Simulation summary

crystal  system  functional  remark  result
amorphous Ta₂O₅  Pd substitutional on Ta, mean of the individual site values  hybrid DFT (HSE06)  this method missed its lab check; a learned potential made the glass  vertical (Franck–Condon) -4 → -3 transition level above the VBM 2.75 eV; vertical transition level (-4 → -3), depth below the conduction band minimum 2.14 eV
amorphous Si₂N₂O  Mn substitutional on Si, mean of the individual site values  hybrid DFT (HSE06)  this method missed its lab check in oxides; a learned potential made the glass  vertical (Franck–Condon) +1 → 0 transition level above the VBM 1.45 eV; vertical transition level (+1 → 0), depth below the conduction band minimum 3.34 eV; vertical (Franck–Condon) 0 → -1 transition level above the VBM 2.50 eV; vertical transition level (0 → -1), depth below the conduction band minimum 2.18 eV; vertical (Franck–Condon) -1 → 0 transition level above the VBM 0.82 eV; vertical transition level (-1 → 0), depth below the conduction band minimum 3.96 eV
amorphous SiO2  Rh on Si's site, mean over sites  hybrid DFT (HSE06)  this method missed its lab check; a learned potential made the glass; HSE06 spreads holes too much in silica  vertical (Franck–Condon) -1 → 0 transition level above the VBM 2.40 eV; vertical transition level (-1 → 0), depth below the conduction band minimum 5.10 eV; vertical (Franck–Condon) -1 → -2 transition level above the VBM 7.24 eV; vertical transition level (-1 → -2), depth below the conduction band minimum 0.25 eV; vertical (Franck–Condon) -2 → -1 transition level above the VBM 4.47 eV; vertical transition level (-2 → -1), depth below the conduction band minimum 3.02 eV
amorphous SrTiO₃  native O interstitial, mean of the individual site values  hybrid DFT (HSE06)  this method missed its lab check; a learned potential made the glass  vertical (Franck–Condon) +1 → 0 transition level above the VBM 3.20 eV; vertical transition level (+1 → 0), depth below the conduction band minimum 1.61 eV; vertical (Franck–Condon) -1 → -2 transition level above the VBM 3.66 eV; vertical transition level (-1 → -2), depth below the conduction band minimum 1.15 eV; vertical (Franck–Condon) -2 → -1 transition level above the VBM 0.25 eV; vertical transition level (-2 → -1), depth below the conduction band minimum 4.56 eV
amorphous Ga₂O₃  Zn substitutional on Ga, mean of the individual site values  hybrid DFT (HSE06)  this method missed its lab check; a learned potential made the glass  vertical (Franck–Condon) 0 → -1 transition level above the VBM 2.93 eV; vertical transition level (0 → -1), depth below the conduction band minimum 0.84 eV
amorphous TiO₂  Re substitutional on Ti, mean of the individual site values  hybrid DFT (HSE06)  this method missed its lab check; a learned potential made the glass  vertical (Franck–Condon) +3 → +2 transition level above the VBM 3.08 eV; vertical transition level (+3 → +2), depth below the conduction band minimum 1.16 eV; vertical (Franck–Condon) +2 → +3 transition level above the VBM 1.09 eV; vertical transition level (+2 → +3), depth below the conduction band minimum 3.15 eV; vertical (Franck–Condon) +2 → +1 transition level above the VBM 3.68 eV; vertical transition level (+2 → +1), depth below the conduction band minimum 0.56 eV
amorphous Al₃NO₃  F interstitial, mean of the individual site values  hybrid DFT (HSE06)  this method missed its lab check in oxides; a learned potential made the glass; only 3 of 6 sites gave a value  vertical (Franck–Condon) 0 → -1 transition level above the VBM 2.90 eV; vertical transition level (0 → -1), depth below the conduction band minimum 1.47 eV
amorphous AlN  Fe on Al's site, mean over sites  hybrid DFT (HSE06)  this method missed its lab check in oxides; a learned potential made the glass  vertical (Franck–Condon) -2 → -1 transition level above the VBM 2.66 eV; vertical transition level (-2 → -1), depth below the conduction band minimum 0.85 eV